DFT (r2SCAN) predicts that orthorhombic FeB₄ has a field gradient Vzz (Fe) of -4.04 ×10²¹ V/m² and a field gradient's asymmetry (Fe) of 0.35.
DFT (r2SCAN) gives Y₆P₂Se₃S in C2/m an interband ε2 (0.5 eV) of 36, an interband ε2 (0.75 eV) of 7.8, an interband ε2 (1 eV) of 5.7, an interband ε2 (1.25 eV) of 14, an interband ε2 (1.5 eV) of 6.0 and an interband ε2 (2 eV) of 2.4.